First-principles data

Crystal & Space group & Method & Theoretical Eg (direct) [eV] \\
\hline
SrCa2Mg6N6 & #164 & DFT-HSE06 & 3.10 \\